DFT results

K6NiBr8 (Fm-3m) / r2SCAN+U+rVV10 / volume of the unit cell: 2123 Å³ / number of atoms in the cell: 60 / volume per atom: 35.38 Å³
Sr2AuIn (Amm2) / mBEEF / cell volume (Z = 2): 266.2 Å³
orthorhombic Mg2BiSb3O12 (Cmm2, orthorhombic) / SCAN / volume of the unit cell (36 atoms): 414.5 Å³
monoclinic Rb2Pb2Se3 (C2/c, monoclinic) / r2SCAN+rVV10 / unit cell volume (Z = 4): 1032 Å³